First-principles data

NaSnP [P63mc], holes; HSE06 + SOC; S (600 K, doping 1e+18 cm⁻³): 628 μV/K; S (600 K, doping 1e+19 cm⁻³): 430 μV/K; S (600 K, doping 1e+20 cm⁻³): 232 μV/K; S (600 K, doping 1e+21 cm⁻³): 60 μV/K
BiLa3O7 [Cmcm], electrons; HSE06 + SOC; S (600 K, doping 1e+18 cm⁻³): -536 μV/K; S (600 K, doping 1e+19 cm⁻³): -340 μV/K; S (600 K, doping 1e+20 cm⁻³): -159 μV/K; S (600 K, doping 1e+21 cm⁻³): -45 μV/K
Ag2InGaSe4 [I-4], electrons; r²SCAN + SOC (remark: The undoped crystal's own electrons and holes change the coefficient by 10 μV/K or more up to 10¹⁸ per cm³ at 900 K, and the second set's often at heavier doping and lower temperature too. Those values hang on the gap, and on giving electrons and holes the same relaxation time. r2SCAN usually makes a gap too narrow. HSE06 gives these bands a gap of 1.15 eV); S (600 K, doping 1e+18 cm⁻³): -282 μV/K; S (600 K, doping 1e+19 cm⁻³): -120 μV/K
CaMgO2 [Pnma], electrons; HSE06 + SOC; S (600 K, doping 1e+18 cm⁻³): -473 μV/K; S (600 K, doping 1e+19 cm⁻³): -279 μV/K; S (600 K, doping 1e+20 cm⁻³): -113 μV/K
As2GeTe4 [R-3m], electrons; HSE06 + SOC; S (600 K, doping 1e+19 cm⁻³): -334 μV/K; S (600 K, doping 1e+20 cm⁻³): -186 μV/K; S (600 K, doping 1e+21 cm⁻³): -104 μV/K
alpha-CaGe2, electrons; HSE06 + SOC; S (600 K, doping 1e+18 cm⁻³): -57 μV/K; S (600 K, doping 1e+19 cm⁻³): -57 μV/K; S (600 K, doping 1e+20 cm⁻³): -62 μV/K; S (600 K, doping 1e+21 cm⁻³): -60 μV/K
WC-type NTa, electrons; r²SCAN + SOC (remark: The undoped crystal's own electrons and holes change the coefficient by 10 μV/K or more up to 10²⁰ per cm³ at 300 K, up to 10²⁰ at 600 K and up to 10²¹ at 900 K, and the second set's often at heavier doping and lower temperature too. Those values, of which some even have their sign reversed, hang on the overlap, and on giving electrons and holes the same relaxation time. r2SCAN can close a real gap. HSE06 gives these bands no gap); S (600 K, doping 1e+18 cm⁻³): 37 μV/K; S (600 K, doping 1e+19 cm⁻³): 32 μV/K; S (600 K, doping 1e+20 cm⁻³): -22 μV/K; S (600 K, doping 1e+21 cm⁻³): -69 μV/K
chalcopyrite AlCuS2, electrons; r²SCAN + SOC; S (600 K, doping 1e+18 cm⁻³): -555 μV/K; S (600 K, doping 1e+19 cm⁻³): -360 μV/K; S (600 K, doping 1e+20 cm⁻³): -189 μV/K; S (600 K, doping 1e+21 cm⁻³): -70 μV/K
P2Pd3S8 [P-3m1], holes; r²SCAN + SOC; S (600 K, doping 1e+18 cm⁻³): 688 μV/K; S (600 K, doping 1e+19 cm⁻³): 491 μV/K; S (600 K, doping 1e+20 cm⁻³): 298 μV/K; S (600 K, doping 1e+21 cm⁻³): 135 μV/K
BiNbO4 [C2/c], holes; r²SCAN + SOC; S (600 K, doping 1e+18 cm⁻³): 695 μV/K; S (600 K, doping 1e+19 cm⁻³): 497 μV/K; S (600 K, doping 1e+20 cm⁻³): 302 μV/K; S (600 K, doping 1e+21 cm⁻³): 119 μV/K
Ba2S5W [I4mm], holes; HSE06 + SOC; S (600 K, doping 1e+18 cm⁻³): 591 μV/K; S (600 K, doping 1e+19 cm⁻³): 394 μV/K; S (600 K, doping 1e+20 cm⁻³): 210 μV/K; S (600 K, doping 1e+21 cm⁻³): 91 μV/K
Ca3LiO6Sb [R-3c], holes; r²SCAN + SOC; S (600 K, doping 1e+18 cm⁻³): 834 μV/K; S (600 K, doping 1e+19 cm⁻³): 636 μV/K; S (600 K, doping 1e+20 cm⁻³): 437 μV/K; S (600 K, doping 1e+21 cm⁻³): 241 μV/K
BaCu2S3SeSn [P1], electrons; HSE06 + SOC; S (600 K, doping 1e+18 cm⁻³): -445 μV/K; S (600 K, doping 1e+19 cm⁻³): -252 μV/K; S (600 K, doping 1e+20 cm⁻³): -101 μV/K; S (600 K, doping 1e+21 cm⁻³): -48 μV/K
Au2B2S3Se [C2], holes; HSE06 + SOC; S (600 K, doping 1e+18 cm⁻³): 559 μV/K; S (600 K, doping 1e+19 cm⁻³): 364 μV/K; S (600 K, doping 1e+20 cm⁻³): 197 μV/K; S (600 K, doping 1e+21 cm⁻³): 108 μV/K
KLi3O4Pb [P-1], electrons; HSE06 + SOC; S (600 K, doping 1e+18 cm⁻³): -502 μV/K; S (600 K, doping 1e+19 cm⁻³): -306 μV/K; S (600 K, doping 1e+20 cm⁻³): -131 μV/K
AgC6F5 [Cmcm], holes; r²SCAN + SOC; S (600 K, doping 1e+18 cm⁻³): 636 μV/K; S (600 K, doping 1e+19 cm⁻³): 438 μV/K; S (600 K, doping 1e+20 cm⁻³): 243 μV/K; S (600 K, doping 1e+21 cm⁻³): 67 μV/K
Ga2GeO5 [Pnnm], electrons; HSE06 + SOC; S (600 K, doping 1e+18 cm⁻³): -438 μV/K; S (600 K, doping 1e+19 cm⁻³): -245 μV/K; S (600 K, doping 1e+20 cm⁻³): -88 μV/K
AlGaTe3 [Cc], electrons; HSE06 + SOC; S (600 K, doping 1e+18 cm⁻³): -483 μV/K; S (600 K, doping 1e+19 cm⁻³): -289 μV/K; S (600 K, doping 1e+20 cm⁻³): -126 μV/K; S (600 K, doping 1e+21 cm⁻³): -60 μV/K
Hf3PN6 [Cmc21], holes; r²SCAN + SOC (remark: The undoped crystal's own electrons and holes change the coefficient by 10 μV/K or more up to 10²¹ per cm³ at 300 K, up to 10²¹ at 600 K and up to 10²¹ at 900 K, and the second set's often at heavier doping and lower temperature too. Those values, of which some even have their sign reversed, hang on the overlap, and on giving electrons and holes the same relaxation time. r2SCAN can close a real gap. HSE06 gives these bands no gap); S (600 K, doping 1e+18 cm⁻³): -2 μV/K; S (600 K, doping 1e+19 cm⁻³): -2 μV/K; S (600 K, doping 1e+20 cm⁻³): -2 μV/K; S (600 K, doping 1e+21 cm⁻³): -5 μV/K
cubic BaO3Zr [Pm-3m], electrons; r²SCAN + SOC; S (600 K, doping 1e+18 cm⁻³): -634 μV/K; S (600 K, doping 1e+19 cm⁻³): -436 μV/K; S (600 K, doping 1e+20 cm⁻³): -247 μV/K; S (600 K, doping 1e+21 cm⁻³): -98 μV/K
CrN4Y2 [P21/m], holes; r²SCAN + SOC; S (600 K, doping 1e+18 cm⁻³): 688 μV/K; S (600 K, doping 1e+19 cm⁻³): 490 μV/K; S (600 K, doping 1e+20 cm⁻³): 293 μV/K; S (600 K, doping 1e+21 cm⁻³): 104 μV/K
SrNiF6 [R-3m], electrons; r²SCAN+U + SOC; S (600 K, doping 1e+18 cm⁻³): -876 μV/K; S (600 K, doping 1e+19 cm⁻³): -678 μV/K; S (600 K, doping 1e+20 cm⁻³): -479 μV/K; S (600 K, doping 1e+21 cm⁻³): -279 μV/K
Ag2CuAsO4 [P1], electrons; HSE06 + SOC; S (600 K, doping 1e+18 cm⁻³): -528 μV/K; S (600 K, doping 1e+19 cm⁻³): -331 μV/K; S (600 K, doping 1e+20 cm⁻³): -147 μV/K
RuAsP [Pmn21], holes; HSE06 + SOC; S (600 K, doping 1e+18 cm⁻³): 600 μV/K; S (600 K, doping 1e+19 cm⁻³): 404 μV/K; S (600 K, doping 1e+20 cm⁻³): 228 μV/K; S (600 K, doping 1e+21 cm⁻³): 113 μV/K